1. Au2LaSr (Amm2): r²SCAN quadrupole coupling size (La) 14.0 MHz, highest NQR line (La) 2.71 MHz